crystal, space group, theory, electron-phonon resistivity at room temperature along the direction of highest conductivity [μΩ cm], ρ_max/ρ_min over crystal directions, phonon-limited electrical resistivity at 77 K from the Ziman formula [μΩ cm], temperature coefficient of the phonon-limited resistivity at room temperature [% per K], Drude scattering time τ at room temperature [fs], DFT-PBEsol intraband plasma frequency [eV]
Y₂InH₂, "I4/mmm, #139", PBEsol, 17.49, 2.77, 4.20, 0.369, 16.5, 3.66
CsSn₂, "P3̄m1, #164", PBEsol, 78.09, 2.40, 22.77, 0.34, 6.4, 2.82